Simulation summary

formula & symmetry & case & theory & RPA-corrected E$_{f}$(V_O) [eV] \\
\hline
Ba$_{2}$Zr$_{2}$O$_{5}$ (barium zirconium oxide) & #123 & neutral O-site vacancy & r2SCAN with the RPA's correction & 6.39 \\